Computed values

Cu2GdSi2 (No. 139)
functional: r²SCAN
K0: 123 GPa

ZnSrOS (No. 186)
functional: GGA-PBE
magnetic moment per atom: 0.00 μB per atom

SmSI (No. 166)
functional: r2SCAN+rVV10
phonon mean free path at which the normalized cumulative κL reaches 0.5 (BTE with r2SCAN, T = 300 K): 20.0 nm
κL (avg., isotopically pure, 300 K, r2SCAN-BTE): 2.21 W/mK
four-phonon (4ph) share of scattering among the phonons responsible for heat transport at 300 K from the Peierls–Boltzmann equation in r2SCAN: 8 %
lattice thermal conductivity along the most conductive direction at 300 K (dispersion-corrected r2SCAN): 2.9 W/mK

AlAs with a GaAs content of 42% and beryllium doping of 10^17.7 cm⁻³, for a growth temperature of 590 °C and an anion share of 0.7
functional: VASP (PBEsol with hybrid band edges)
log₁₀ of the free-hole density nh in cm⁻³: 17.59
thermal ionisation energy of the acceptor: 0.0485 eV
supersaturation Δμ: -0.396 eV